DyMoB4 (Pbam)
functional: DFT (r2SCAN)
C_v(50 K): 10.2 J/(mol K)
C_v(100 K): 31.8 J/(mol K)
C_v(200 K): 69.6 J/(mol K)
C_v(298 K): 97.8 J/(mol K)
C_v(600 K): 132.0 J/(mol K)
C_v(1000 K): 142.8 J/(mol K)

AuAgNi2In (R3m)
functional: PBEsol+DMFT
linear specific heat coefficient γ: 18.805 mJ/(mol K²)

Mg2PdGa3 (P6_3/mmc)
functional: DFT (r2SCAN)
energy above the convex hull: 0.0 meV atom⁻¹
cohesive energy E_c: 3.06 eV/atom
D(E_F): 0.23 per eV per atom
bare Sommerfeld coefficient: 3.18 mJ/(mol K²)
calculated density: 6.00 g/cm^3

Al2Ti5N3 (R-3m)
functional: a learned potential, harmonic, at constant volume, without any electrons' part, on a structure that the potential relaxed and DFT didn't
harmonic heat capacity at 298 K by a learned potential: 192 J/(mol K)

Ta2VN3 (P-62c)
functional: PBEsol+DMFT
linear specific heat coefficient γ: 2.520 mJ/(mol K²)

Mg5TaIr6 (Immm)
functional: DFT (r2SCAN)
energy above the convex hull: 18 meV atom⁻¹
cohesive energy E_c: 5.46 eV/atom
D(E_F): 0.33 per eV per atom
bare Sommerfeld coefficient: 9.4 mJ/(mol K²)
calculated density: 13.49 g/cm^3
E_form (SOC): -0.508 eV/atom

Ba2In (I4/mmm)
functional: DFT (r2SCAN)
energy above the convex hull: 25 meV atom⁻¹
cohesive energy E_c: 2.57 eV/atom
D(E_F): 0.52 per eV per atom
bare Sommerfeld coefficient: 3.69 mJ/(mol K²)
calculated density: 4.42 g/cm^3

BaSrPdZn (R3m)
functional: r²SCAN+rVV10
energy above the convex hull: 0.0 meV atom⁻¹
cohesive energy E_c: 3.01 eV/atom
D(E_F): 0.52 per eV per atom
bare Sommerfeld coefficient: 4.88 mJ/(mol K²)
calculated density: 4.72 g/cm^3

ordered V3Sn0.5Si0.5 (Pm-3)
functional: DFT (r2SCAN)
energy above the convex hull: 48 meV atom⁻¹
cohesive energy E_c: 4.77 eV/atom
D(E_F): 1.05 per eV per atom
bare Sommerfeld coefficient: 9.96 mJ/(mol K²)
calculated density: 6.75 g/cm^3
E_form (SOC): -0.280 eV/atom

TaTiN (P31m)
functional: PBEsol+DMFT
linear specific heat coefficient γ: 2.436 mJ/(mol K²)

Ti3WAl2 (P4/mmm)
functional: PBEsol+DMFT
linear specific heat coefficient γ: 10.314 mJ/(mol K²)

Ta4GeC2N (P-6m2)
functional: DFT (r2SCAN)
energy above the convex hull: 96 meV atom⁻¹
cohesive energy E_c: 7.66 eV/atom
D(E_F): 0.32 per eV per atom
bare Sommerfeld coefficient: 6.08 mJ/(mol K²)
calculated density: 13.73 g/cm^3
E_form (SOC): -0.689 eV/atom